r2SCAN meta-GGA predicts that the (10-11) pyrite-type Ir3Te8 surface in R-3 (remark: on the second side of (10−11), next to Ir) has a ΔE‡_diss from CH4(g) (r²SCAN) of 0.88 eV, a dissociation barrier of adsorbed CH4 (r2SCAN) of 0.95 eV and a CH4 dissociation TS energy (r2SCAN) of 0.88 eV.